Simulation summary

crystal	method	remark	vibrational entropy at 300 K [k_B per atom]	vibrational zero-point energy [meV per atom]
a-Si0.1C0.55H0.35 (2.283 g/cm3)	r2SCAN+rVV10	a learned potential made the glass; the glass is under strong stress	0.713	204